At the HSE06 level, a-Si0.72Ta0.28OxNy (N/(N+O) = 0.08) (remark: a learned potential made the glass) shows a calculated band gap Eg including band-tail states of 4.382 eV. At the HSE06 level, a-Si0.82Al0.18OxNy (N/(N+O) = 0.22) (remark: a learned potential made the glass) shows a calculated band gap Eg including band-tail states of 5.149 eV. At the HSE06 level, a-Si0.78Sr0.22OxNy (N/(N+O) = 0.18) (remark: a learned potential made the glass) shows a calculated band gap Eg including band-tail states of 4.579 eV. At the r2SCAN level, a-Al0.47Si0.38Sr0.15OxNy (N/(N+O) = 0.37) (remark: a learned potential made the glass) shows a calculated band gap Eg including band-tail states of 3.370 eV.